formula & space group & method & remark & net moment [μB/formula unit] \\
\hline
Au2UTe6 & C2/m & r2SCAN+rVV10 & the magnetic order is undecided & 0.00 \\